| Compound | Symmetry | Case | Functional | Remark | Mean distance from the As site to its 4 nearest neighbours [Å] |
|---|---|---|---|---|---|
| bismuth(III) arsenate (BiAsO4) | I4_1/amd, No. 141 | lattice fixed to that of BiTaO4 | HSE06 | doubtful: two programs disagree under PBEsol | 1.721 |